crystal  symmetry  system  theory  remark  result
HfNi3Ge2  C2/m, #12  -  r²SCAN  -  theoretical density 10.11 g cm⁻³; formation energy with respect to competing phases 45 meV atom⁻¹; atomization energy per atom 5.17 eV per atom; total DOS at the Fermi energy 0.47 per eV per atom
GeO2  R32  -  r²SCAN  -  me* 0.49 m_0
SrNiPuS3  Cmcm, #63  -  r²SCAN  -  Fermi-level density of states 0.51 per eV per atom
ZnBeSe2  Cm, #8  temperature: 600 K  r²SCAN  -  cubic force at classical thermal amplitudes (% of harmonic) 26; percentage contribution of four-phonon processes to the scattering of heat-carrying phonons 15; off-diagonal contribution to lattice thermal conductivity in percent 2
La2CrO6  C2/c, #15  -  r²SCAN  -  average Bader volume of La 18.5 Å^3; average Bader volume of Cr 6.9 Å^3; average Bader volume of O 14.1 Å^3
Yb3P2S8  P-3m1, #164  -  r2SCAN+rVV10  -  ωp 0.76 eV; root mean square (RMS) electron velocity on the Fermi surface 1.17 ×10⁵ m/s; ρλ 189 ×10⁻¹⁶ Ω m²; smallest intraband plasma frequency 0.69 eV; ħω_p (max) 0.88 eV; product of bulk resistivity and mean free path (ρ0λ) along the optimal axis 181 ×10⁻¹⁶ Ω m²
ZnAlGeN3  R-3m, #166  -  r²SCAN  -  theoretical density 5.55 g cm⁻³; formation energy with respect to competing phases 259 meV atom⁻¹; atomization energy per atom 4.39 eV per atom
Sr3ZnCoO6  P-1, #2  -  r2SCAN+U  -  E_form -2.3 eV per atom
Sc4GaC2Bi  P-6m2, #187  -  r²SCAN  -  ωp 4.37 eV; root mean square (RMS) electron velocity on the Fermi surface 6.80 ×10⁵ m/s; ρλ 21.6 ×10⁻¹⁶ Ω m²; smallest intraband plasma frequency 0.51 eV; ħω_p (max) 5.33 eV; product of bulk resistivity and mean free path (ρ0λ) along the optimal axis 14.6 ×10⁻¹⁶ Ω m²
KCdSnBr5  C2/c, #15  -  r2SCAN+rVV10  -  distance to the convex hull 77 meV atom⁻¹; atomization energy per atom 2.78 eV per atom; theoretical density 3.90 g cm⁻³; E_form (SOC) -1.137 eV per atom
Rb2Ni2PtS4  Fmmm, #69  -  r²SCAN  -  electron DOS effective mass 5.2 m_0; 300 K effective density of conduction-band states NC 2.9e+20 per cm³; energy separation to the next conduction band 0.22 eV; hole effective mass mp* 7.4 m_0; effective hole mass for density of states calculations 13 m_0; 300 K effective density of valence-band states NV 1.2e+21 per cm³
Ag3Y6Al2In  Immm, #71  -  r²SCAN  without LO-TO splitting  top zone-centre optical mode 241 cm-1
tetragonal double perovskite Ba2YTaO6  -  -  r2SCAN with HSE06's edges  -  ΦBn (Al(001) contact, r2SCAN with HSE06 band edges) 1.76 eV; r2SCAN hole SBH in contact with Al(001) using band edges from HSE06 3.32 eV
In2VAsO8  Amm2, #38  -  PET-OMAD-S (machine-learned potential)  -  cell volume per atom 13 Å³ per atom
wurtzite AlP(11-20)  P63mc, #186  AlP termination above AlP, from the bulk band edges  r²SCAN  -  surface ionization energy 5.8 eV
LaYCo2Ge4  Amm2  -  r²SCAN  -  Fermi-level density of states 0.42 per eV per atom
LiFeO2  Pna21, #33  -  r2SCAN+U  without LO-TO splitting  top zone-centre optical mode 687 cm-1
K2NaAlBi2  Ibam, #72  -  r2SCAN+rVV10  -  hole effective mass along c 0.83 m_0; mh* along a 1.5 m_0; hole effective mass along [010] 13 m_0
Hf3Co8Cu  R3m, #160  -  r²SCAN  -  theoretical density 11.3 g cm⁻³
La4Sb2N  I4/mmm, #139  -  r2SCAN+rVV10  -  total magnetic moment per atom 0.3 μB/atom
RhF3(0001) (R-3c) with an InSb(111)A (F-43m) overlayer  -  -  r2SCAN+rVV10  -  work of separation per unit area 2.74 J/m^2; minimum distance across the interface d_min 2.08 Å; interfacial dipole energy -2.96 eV
LiLa4CuO8  Cmmm, #65  -  r2SCAN with spin–orbit coupling  The undoped crystal's own electrons and holes change the coefficient by 10 μV/K or more up to 10¹⁹ per cm³ at 900 K, and the second set's often at heavier doping and lower temperature too. Those values hang on the gap, and on giving electrons and holes the same relaxation time. r2SCAN usually makes a gap too narrow. HSE06 gives these bands a gap of 2.64 eV  intrinsic carrier conc. (T = 600 K) 1.2e+16 per cm³; intrinsic carrier conc. (T = 900 K) 7.8e+17 per cm³
Mn3Ga2Al(100)  Cmmm, #65  slab thickness = 7.6 Å  WC  -  maximum local spin moment 3.412 Bohr magnetons
LaCe2YS4  P2/m, #10  -  r²SCAN  -  per-atom electron population of the occupied Y(4d) states 2.0; per-atom electron population of the occupied S(3p) states 4.5; S 3p-band center vs. EF (occupied states) -4.89 eV
Pm-3m TiRu(110) on F-43m AlP(110)  -  -  r2SCAN+rVV10  this method failed a lab check: work of separation  work of separation per unit area 2.96 J/m^2
Rb2CaMgBi2  P-4m2, #115  neutral point defect Rb_{Ca}, supercell of 24 atoms  sX-LDA  -  calculated energy gap between occupied and unoccupied states 0.000 eV; net spin magnetisation per cell 1 Bohr magnetons; maximum local spin moment 0.136 Bohr magnetons
NiRu3P4  Pm  -  r²SCAN  metallic, and in good metals electrons carry most of the heat  bulk-to-shear modulus ratio 2.14; longitudinal acoustic velocity 6.57 km/s; transverse sound velocity 3.53 km/s; average sound velocity 3.94 km/s; Debye temp. 495 K; minimum lattice thermal conductivity κ_min 1.4 W/(m·K)
La2Ir3Ga  R-3m  193Ir Mössbauer spectrum  r²SCAN  -  δ(Ir) relative to metallic Ir 0.49 mm/s
Co3Al2Ge  Cmmm, #65  -  HSE  -  total magnetic moment per atom 0.4 μB/atom
RhAs2  P21/c, #14  point defect Si_{As}, Wyckoff position 4e at (0.16, 0.13, 0.82)  DD-RSH-CAM  -  (0/-1) charge transition level above the VBM 0.00 eV; (0/-1) charge transition level below the CBM 0.50 eV
BaMg4Zn9  I4/mcm, #140  -  r²SCAN  -  closest Zn–Zn contact distance 2.55 Å; nearest-neighbour bond length d(Mg–Zn) 2.70 Å; nearest-neighbour bond length d(Ba–Mg) 3.64 Å
Nb2Fe2BiSb  Pm, #6  Mössbauer hyperfine parameters of 121Sb  r²SCAN  -  mean IS (vs. InSb) 3.21 mm/s